Calculated properties

formula	space group	method	small-sphere absorption in water over the 400–700 nm range [μm²/μm³]	small-sphere absorption in water over the 700–1350 nm range [μm²/μm³]
Sr2RhAs	P21/m	r2SCAN+rVV10	19	3.2
La2Au4Ge3Bi	P-4m2, No. 115	r2SCAN	15	4.7
PdAu3In	Cmcm, No. 63	r2SCAN	24	3.2
antiperovskite Ni3ZnC	-	r2SCAN	22	8.0
La5Ir2Ge	I4/mcm, No. 140	r2SCAN	15	5.6
ZrNbGe	Pnma, No. 62	r2SCAN	13	4.6
Sc3ZnC	Pm-3m, No. 221	r2SCAN	13	5.4
HgCd2	I4/mmm	r2SCAN	7.3	2.6
La3Cu4Zn7	C2/m, No. 12	r2SCAN	19	4.1
Ag5Sb	C2/m, No. 12	r2SCAN	16	3.8
BaCuF6	R-3m	r2SCAN	14	5.3
Mg2Pd4Pt2P	I4/mmm, No. 139	r2SCAN	22	4.7
Sr2Pd3Ga4Si	P-4m2, No. 115	r2SCAN	26	4.7
Zr3PdPt2Ga2Al	Amm2, No. 38	r2SCAN	12	3.9
TaPd8Au2	C2/m	r2SCAN	13	3.0
Sr3Rh4Al12	P63/mmc, No. 194	r2SCAN	11	6.5
Y2Cu2Au	C2/m	r2SCAN	27	4.8
La3ZnO	Cmcm, No. 63	r2SCAN+rVV10	28	4.3
Ca2IrInN	P4/mmm	r2SCAN	25	7.0
La2MgAu3Sn4	P-4m2, No. 115	r2SCAN	14	5.5
YNi4ZnSn2	R-3m, No. 166	r2SCAN	26	6.0
ScPtGe	P-62m, No. 189	r2SCAN	10	3.3
ScZrSb	I4/mmm, No. 139	r2SCAN	16	6.9
Mg5Pd2Ag	Pbam	r2SCAN	24	2.9
ordered ScGa0.5Al1.5	Fmmm, No. 69	r2SCAN	13	4.9
Y2PdZn2	C2/m, No. 12	r2SCAN	29	4.6
Ba2AgZn6Al	C2/m, No. 12	r2SCAN	19	4.2
BaMg2In2	P4/nmm, No. 129	r2SCAN	17	8.7
La2Pt3Zn4In	P-4m2, No. 115	r2SCAN	21	5.1
ScCu2In	P63/mmc, No. 194	r2SCAN	12	4.2
WNi2Rh3	Cmmm, No. 65	r2SCAN	7.9	2.7
Pt12In3Ge	P4/mmm, No. 123	r2SCAN	10	3.0